First-principles data

monoclinic Na3Ca2SbS6 (space group #12)
functional: r²SCAN shifted to the HSE06 gap
refractive index (589 nm, 37° from c): 2.48
index of refraction at 18° to the a-axis for a wavelength of 589 nm: 2.74
refractive index along the b axis at 589 nm: 2.75

orthorhombic KCe2Cl4F3 (space group #65)
functional: r²SCAN+U shifted to the HSE06 gap
refractive index along the a axis at 589 nm: 1.63
refractive index along the b axis at 589 nm: 1.58
c-axis refractive index at 589 nm: 1.52

triclinic AgH2Cl4 (space group #2)
functional: r²SCAN+rVV10 shifted to the HSE06 gap
index of refraction at 4° to the a-axis for a wavelength of 589 nm: 0.88
refractive index (589 nm, 4° from c): 1.73
refractive index at 589 nm nearly normal to the ac plane: 1.79

TlMnSnBr6 (space group P312)
functional: r²SCAN+U+rVV10 shifted to the HSE06 gap
n(E ⊥ c) at 589 nm: 2.20
c-axis refractive index at 589 nm: 2.09